Computed values

An O-on-P antisite in B1 Ba3 O3 P1 (P6<sub>3</sub>/mmc, No. 194) was studied in HSE, where its (0/+) CTL above the VBM equals 1.37 eV, its (0/+) CTL below the CBM equals 0.90 eV, its (−/0) CTL above the VBM equals 1.97 eV and its (−/0) CTL below the CBM equals 0.29 eV.
W on Nb's site in Rb2AgNbS4 (Fddd) was studied in r2SCAN+rVV10 with HSE06 band edges, where its (0/+) CTL above the VBM equals 1.84 eV, its (0/+) CTL below the CBM equals 1.29 eV, its (−/0) CTL above the VBM equals 2.88 eV and its (−/0) CTL below the CBM equals 0.25 eV.